Task: estimate the r²SCAN with HSE06 band edges result for a H interstitial defect in SrMoO4 [P21/c].
Answer: ε(+1/0) − E_v 4.30 eV, E_c − ε(+1/0) 1.45 eV, ε(0/-1) − E_v 4.58 eV and E_c − ε(0/-1) 1.16 eV

Task: estimate the r²SCAN+rVV10 with HSE06 band edges result for a Ni-on-Ga substitution in chalcopyrite InGaAs2.
Answer: ε(0/-1) − E_v 0.43 eV and E_c − ε(0/-1) 0.43 eV

Q: What does hybrid DFT (HSE06) give for a Cu-on-C substitution in 4H-SiC (Wyckoff position 2a (0, 0, 0.19)) (remark: further charges may be stable)?
A: The ε(0/-1) − E_v is 2.57 eV, the E_c − ε(0/-1) is 0.57 eV, the ε(-1/-2) − E_v is 3.06 eV and the E_c − ε(-1/-2) is 0.08 eV.

Q: What does r²SCAN with HSE06 band edges give for a Se vacancy in SrCuSeF [P4/nmm] (remark: further charges may be stable)?
A: The ε(+2/0) − E_v is 0.41 eV, the E_c − ε(+2/0) is 2.08 eV, the ε(0/-1) − E_v is 2.39 eV and the E_c − ε(0/-1) is 0.10 eV.

Q: What does hybrid DFT (HSE06) give for a defect pair of a F interstitial defect and a N-on-O substitution in monoclinic ZrO2 [P21/c] (remark: N_O–F_i(+3) can rearrange into a lower defect; the host may rearrange around N_O–F_i(+3); N_O–F_i(0) can rearrange into a lower defect; N_O–F_i can rearrange into a lower defect)?
A: The ε(+3/0) − E_v is 1.95 eV and the E_c − ε(+3/0) is 3.26 eV.

Q: What does DFT (r2SCAN) give for a defect pair of a substitutional Sb atom and a substitutional S atom in diamond cubic Si [Fd-3m]?
A: The ε(+1/0) − E_v is 0.72 eV.

Task: estimate the hybrid DFT (HSE06) result for a Zr-on-Al substitution in aluminum-oxygen glass (40 at.% Al and 60 at.% O) (mean value for the sites sampled) (remark: this method failed its lab check; a learned potential made the glass).
Answer: ε(+1/0) − E_v 4.62 eV, E_c − ε(+1/0) 0.85 eV, ε(0/-1) − E_v 4.95 eV, E_c − ε(0/-1) 0.51 eV, ε(+1/-1) − E_v 4.78 eV and E_c − ε(+1/-1) 0.68 eV

Task: estimate the r²SCAN with HSE06 band edges result for a Be self-interstitial in wurtzite BeTe.
Answer: ε(+2/+1) − E_v 1.22 eV, E_c − ε(+2/+1) 1.69 eV, ε(+1/0) − E_v 1.74 eV, E_c − ε(+1/0) 1.18 eV, ε(0/-1) − E_v 2.08 eV and E_c − ε(0/-1) 0.84 eV

Task: estimate the DFT (r2SCAN) result for a Cl-on-O substitution in cubic Y2O3 [Ia-3].
Answer: ε(+1/0) − E_v 4.10 eV and ε(0/-1) − E_v 4.37 eV

Task: estimate the r²SCAN with HSE06 band edges result for a Ge-on-B substitution in γ-BiB3O6 (atomic position 4e: 0.32, 0.66, 0.79).
Answer: ε(+1/-1) − E_v 3.64 eV and E_c − ε(+1/-1) 1.30 eV

Task: estimate the hybrid DFT (HSE06) result for a S vacancy in Rb6InP3S14 [C2/c] (8f site at (0.04, 0.48, 0.13)) (remark: further charges may be stable; From another starting structure this defect rearranged the whole cell, so a lower form exists, its energies are upper limits, and its levels may be wrong).
Answer: ε(0/-2) − E_v 2.65 eV and E_c − ε(0/-2) 0.41 eV

Task: estimate the DD-RSH-CAM result for antisite Zr on the Sn sublattice in ZrSnS3 [Pnma] (remark: further charges may be stable).
Answer: ε(+2/+1) − E_v 1.11 eV and E_c − ε(+2/+1) 0.53 eV

Task: estimate the DFT (r2SCAN) result for Si on Hf's site next to W on Hf's site in monoclinic HfO2 [P21/c] (remark: some electrons of Si_Hf–W_Hf(-3) may be the host's own).
Answer: ε(-2/-3) − E_v 4.74 eV and ε(-3/-4) − E_v 4.81 eV

Task: estimate the r²SCAN with HSE06 band edges result for a N-on-O substitution in Sc2O2S [P63/mmc] (remark: further charges may be stable).
Answer: ε(0/-1) − E_v 0.35 eV and E_c − ε(0/-1) 2.84 eV

Task: estimate the r²SCAN with HSE06 band edges result for a Zr-on-La substitution in orthorhombic LaYO3.
Answer: ε(+1/0) − E_v 4.95 eV, E_c − ε(+1/0) 1.36 eV, ε(0/-1) − E_v 4.96 eV, E_c − ε(0/-1) 1.35 eV, ε(-1/-2) − E_v 5.11 eV and E_c − ε(-1/-2) 1.20 eV

Q: What does PBE0 give for a defect pair of a N-on-O substitution and a N-on-O substitution in beta-Ga2O3?
A: The ε(+3/+2) − E_v is 1.94 eV, the ε(+2/0) − E_v is 2.26 eV and the ε(0/-2) − E_v is 4.05 eV.

Task: estimate the r²SCAN with HSE06 band edges result for a Zr self-interstitial in ZrSi2O6 [C2/c].
Answer: ε(+1/0) − E_v 5.48 eV, E_c − ε(+1/0) 1.30 eV, ε(0/-1) − E_v 5.93 eV, E_c − ε(0/-1) 0.85 eV, ε(-1/-2) − E_v 6.32 eV and E_c − ε(-1/-2) 0.46 eV

Q: What does hybrid DFT (HSE06) give for O vacancy in Sr2Zn2O2SeS [P3m1] (site 1c at 2/3 1/3 0.94) (remark: further charges may be stable)?
A: The ε(+2/+1) − E_v is 1.25 eV, the E_c − ε(+2/+1) is 1.85 eV, the ε(+1/0) − E_v is 1.63 eV and the E_c − ε(+1/0) is 1.47 eV.

Task: estimate the r²SCAN with HSE06 band edges result for antisite Ga on the Ca sublattice in Ca3Ga2N4 [C2/c] (atomic position 4e: 0, 0.1, 0.25).
Answer: ε(+1/0) − E_v 2.07 eV, E_c − ε(+1/0) 1.11 eV, ε(0/-1) − E_v 2.15 eV and E_c − ε(0/-1) 1.03 eV

Task: estimate the hybrid DFT (HSE06) result for a F-on-O substitution in Sr3P6O6N8 [P-3] (remark: further charges may be stable).
Answer: ε(+1/-1) − E_v 3.09 eV and E_c − ε(+1/-1) 2.92 eV

Q: What does r²SCAN with HSE06 band edges give for a Cl-on-O substitution in wolframite-type ScTaO4 (Wyckoff position 4g (0.24, 0.12, 0.59)) (remark: further charges may be stable)?
A: The ε(+1/0) − E_v is 4.63 eV and the E_c − ε(+1/0) is 1.18 eV.

Task: estimate the r²SCAN+rVV10 with HSE06 band edges result for antisite Sn on the Mg sublattice in Mg4SnSe6 [Cc] (Wyckoff position 4a (0.13, 0.1, 0.79)) (remark: further charges may be stable).
Answer: ε(+2/+1) − E_v 0.77 eV, E_c − ε(+2/+1) 1.92 eV, ε(+1/0) − E_v 1.05 eV and E_c − ε(+1/0) 1.63 eV

Q: What does r²SCAN with HSE06 band edges give for Cl on S's site in CuSCN [P63mc]?
A: The ε(0/-1) − E_v is 1.05 eV and the E_c − ε(0/-1) is 2.15 eV.

Q: What does PBE0 give for a defect pair of a Si-on-Sc substitution and a F-on-O substitution in bixbyite Sc2O3?
A: The ε(+2/0) − E_v is 5.08 eV and the ε(0/-2) − E_v is 5.67 eV.

Q: What does r²SCAN+rVV10 with HSE06 band edges give for a K-on-Ba substitution in Ba2MgBiSb [Cmc21] (Wyckoff position 4a (0, 0.2, 0.32))?
A: The ε(0/-1) − E_v is 0.02 eV and the E_c − ε(0/-1) is 1.17 eV.

Task: estimate the DD-RSH-CAM result for Cu vacancy in CuMg2AlSe4 [I-42m] (remark: further charges may be stable).
Answer: ε(0/-1) − E_v 1.62 eV and E_c − ε(0/-1) 2.07 eV

Q: What does r²SCAN with HSE06 band edges give for a S-on-F substitution in BaMgF4 [Cmc21] (Wyckoff position 4a (0, 0.08, 0.55)) (remark: further charges may be stable)?
A: The ε(+3/+2) − E_v is 2.51 eV, the E_c − ε(+3/+2) is 6.81 eV, the ε(+2/+1) − E_v is 2.85 eV, the E_c − ε(+2/+1) is 6.47 eV, the ε(+1/0) − E_v is 3.05 eV and the E_c − ε(+1/0) is 6.26 eV.

Q: What does DD-RSH-CAM give for an O vacancy in Ag2InAlO4 [P-3m1] (Wyckoff position 2d (1/3, 2/3, 0.09)) (remark: further charges may be stable)?
A: The ε(+2/+1) − E_v is 0.83 eV, the E_c − ε(+2/+1) is 1.93 eV, the ε(+1/0) − E_v is 1.38 eV and the E_c − ε(+1/0) is 1.38 eV.

Task: estimate the r²SCAN with HSE06 band edges result for Hf on La's site in pyrochlore La2Hf2O7 [Fd-3m].
Answer: ε(+1/0) − E_v 4.84 eV, E_c − ε(+1/0) 1.14 eV, ε(0/-2) − E_v 5.07 eV and ε(-2/-3) − E_v 5.46 eV

Task: estimate the DD-RSH-CAM result for an Er-on-In substitution in ZnInGaO4 [R3m] (remark: 4f levels left out).
Answer: ε(+1/0) − E_v 1.06 eV and E_c − ε(+1/0) 3.41 eV

Task: estimate the DD-RSH-CAM result for interstitial H in Mg3HgTe4 [P-43m].
Answer: ε(+1/-1) − E_v 1.69 eV and E_c − ε(+1/-1) 0.83 eV

Q: What does DD-RSH-CAM give for a Mg-on-Pr substitution in PrInO3 [Pnma] (remark: 4f levels left out)?
A: The ε(+1/-1) − E_v is 1.48 eV and the E_c − ε(+1/-1) is 3.77 eV.